* MgZn3O4 (space group Amm2): CHGNet 0.3.0 (machine-learned potential) unit cell volume 206.5 Å³, number of formula units Z 2
* GaInN2 (space group Cm): LDA unit cell volume 316.0 Å³, number of formula units Z 6, volume per atom 13.17 Å³
* Cd4Hg2S4TeSe (space group P1): Stillinger-Weber (force field) unit cell volume 321.0 Å³, number of atoms in the cell 12
* AlB2 (space group P6/mmm): PET-OMAD-S (machine-learned potential) unit cell volume (3 atoms) 25.37 Å³
* Li3CuB3O7 (space group P-1): r²SCAN unit cell volume 270.5 Å³, number of atoms in the cell 28
* Ca2PbF6 (space group P-3m1): SevenNet-0 (machine-learned potential) unit cell volume 136.6 Å³, number of formula units Z 1
* Pb2Si3C5 (space group Cm): GGA-PBE unit cell volume (20 atoms) 266.5 Å³
* CaZnP2O7 (space group P21): r²SCAN+rVV10 unit cell volume (Z = 2) 290.4 Å³, volume per atom 13.20 Å³